DFT results

## scheelite-type SrMoO<sub>4</sub>, using the r²SCAN-relaxed structure
G₀W₀@r²SCAN results
calculated energy band gap: 6.18 eV

## LiCoGaF6 [P4_2nm]
HSE results
calculated energy band gap: 5.29 eV

## orthorhombic V<sub>2</sub>FeGa(110) slab [Ama2, No. 40], t<sub>film</sub> = 9.3 Å
r²SCAN results
calculated energy band gap: 0.00 eV

## trigonal S [P3<sub>2</sub>21, No. 154], +1.2% shear, axes [1-100] and [11-20]
PBEsol0 results
calculated energy band gap: 4.03 eV
experimental value: unstrained S (Fddd): band gap 2.6 eV (300 K)

## SnBiSbTe4 [P2_1/m], keeping the GeBiSbTe4 lattice
DFT-LDA results
calculated energy band gap: 0.24 eV

## monoclinic NiFeBr<sub>6</sub> [C2/m, No. 12]
HSE results
calculated energy band gap: 0.00 eV

## monoclinic Mg<sub>3</sub>Zn<sub>3</sub>S<sub>2</sub>Te<sub>3</sub>Se [Cm, No. 8], ε_[010] = -2%, uniaxial
HSE results
calculated energy band gap: 2.31 eV

## orthorhombic CuVS<sub>3</sub> [Pnma, No. 62]
HSE results
calculated energy band gap: 0.74 eV

## monoclinic KTl<sub>3</sub>In<sub>2</sub>Cl<sub>6</sub> [C2/m, No. 12]
HSE results
calculated energy band gap: 2.85 eV

## tetragonal ordered Mg<sub>0.5</sub>Hg<sub>0.5</sub>Te [P-4m2, No. 115], fixed CdHgTe<sub>2</sub> cell
HSE results
calculated energy band gap: 1.32 eV

## tetragonal IrPt<sub>2</sub>Zn<sub>5</sub> [I4/mmm, No. 139]
r²SCAN results
calculated energy band gap: 0.00 eV

## monoclinic C<sub>11</sub>H<sub>11</sub>BrN<sub>2</sub>O<sub>2</sub> [P2<sub>1</sub>, No. 4]
HSE results
calculated energy band gap: 2.44 eV

## hexagonal TiZnGa [P-6m2, No. 187]
HSEsol results
calculated energy band gap: 0.00 eV

## tetragonal Sc<sub>2</sub>HfCu [P4/mmm, No. 123], +1% strain along [001], no Poisson relaxation
r²SCAN results
calculated energy band gap: 0.00 eV

## hexagonal Sc<sub>2</sub>Fe<sub>3</sub>Al(10-10) slab [P6<sub>3</sub>/mmc, No. 194], t<sub>film</sub> = 4.3 Å
r²SCAN results
calculated energy band gap: 0.00 eV

## monoclinic Pd<sub>3</sub>CoPtNi<sub>5</sub> [Pm, No. 6]
GGA-PBEsol results
calculated energy band gap: 0.00 eV